[r2SCAN] Fe3GeZr2 [P63/mmc]: mean on site force constant (Zr) = 151 N/m, mean on site force constant (Fe) = 158 N/m, mean on site force constant (Ge) = 156 N/m
[vdW-DF2] dimagnesium silicide [Pnma], (010) surface plane, 4.2 Å thick: density of states within about 0.2 eV of the Fermi level = 0.091 states/eV per atom
[r2SCAN] HfPdRh2 [P4/mmm]: plasma frequency = 5.37 eV, rms Fermi velocity = 4.52 ×10⁵ m/s, resistivity times mean free path = 8.28 ×10⁻¹⁶ Ω m², lowest plasma frequency = 5.16 eV, highest plasma frequency = 5.47 eV, resistivity times mean free path along best axis = 7.89 ×10⁻¹⁶ Ω m²
[r2SCAN+U] CoNb2O9Ra3 [P-3m1]: electron density of states mass = 1.1 m_e, effective density of conduction states at 300 K = 3.1e+19 per cm³, distance to the next conduction band of its spin = 0.31 eV, hole mass = 11 m_e, hole density of states mass = 8.3 m_e, effective density of valence states at 300 K = 6e+20 per cm³
[PBEsol] AgMgSr2 [P4/mmm]: elastic constant C33 = 31.50 GPa, elastic constant C44 = 18.82 GPa, Poisson's ratio (Hill average) = 0.270, longitudinal speed of sound in a polycrystal = 3.310 km/s, transverse speed of sound in a polycrystal = 1.859 km/s, elastic Debye temperature = 194.7 K
[PET-OMat-S (machine-learned potential)] AlO6Si2 [C222], neutral hydrogen interstitial defect (H_i), 36-atom cell, chemical potentials of the pure elements: defect formation energy = -1.43 eV
[r2SCAN with HSE06 band edges] crystalline Au on amorphous HfO2 with 4.5 O/nm² between them (remark: a learned potential made the glass; doubtful): hole barrier = 1.245 eV
[LDA] ordered Mg0.5Cd0.25Zn0.25O [Cm]: mean electron mass = 0.22 m_e
[r2SCAN+rVV10] P63/mmc BN(0001) on P312 SrGeTeO6(0001): work of separation = 0.359 J/m², shortest distance across = 2.97 Å, interface dipole = 0.243 eV
[r2SCAN] Au3CaMg2 [P4/mmm]: lowest optical phonon at the zone centre (negative if imaginary) = 52.58 cm⁻¹
[r2SCAN] NiRuGaAl [F-43m]: plasma frequency = 4.98 eV, rms Fermi velocity = 5.33 ×10⁵ m/s, resistivity times mean free path = 13.0 ×10⁻¹⁶ Ω m²
[r2SCAN] praseodymium monosilicide [Pnma]: phonon energy below which half of the resistivity at 77 K lies = 13 meV
[r2SCAN] CaMoO6Sr2 [C2/m]: elastic constant (C11) = 227 GPa, elastic constant (C12) = 60.1 GPa, elastic constant (C13) = 90.8 GPa, elastic constant (C22) = 207 GPa, elastic constant (C23) = 95.2 GPa, elastic constant (C33) = 209 GPa
[r2SCAN] CdZnO2 [Pmn21], at 300 K: lattice thermal conductivity (a) = 13 W/(m K), lattice thermal conductivity (b) = 9.0 W/(m K), lattice thermal conductivity (c) = 8.7 W/(m K)
[r2SCAN] Cr2InKO8 [R-3]: electron mass (in the ab plane) = 2.1 m_e
[BEEF-vdW] aluminium tribromide [P21/c]: lattice constant a = 7.951 Å, lattice constant b = 7.297 Å, lattice constant c = 10.697 Å, cell angle β = 97.62 degrees